formula, symmetry, system, functional, "S (AMSET, n_e = 10¹⁹ cm⁻³, T = 300 K) [μV K⁻¹]", peak n-type thermoelectric power factor S²σ at 300 K from AMSET [μW/(cm K²)], "peak n-type thermoelectric power factor S²σ at 300 K along the most favorable axis, from AMSET [μW/(cm K²)]", "ratio of the maximum n-type power factor along the best axis to the worst-axis power factor at the same carrier concentration (AMSET, 300 K)", "zT_max (n-type, 300 K, assumed κ_lat)"
Li3Zr4Ni4In3Sn, #160, "temperature: 300, bands: hse06, carriers: electrons, doping: 19", "AMSET without the carriers' screening of phonons (r2SCAN's bands fitted to HSE06's, with spin-orbit coupling)", -392, 52.7, 53.2, 1.0, 0.82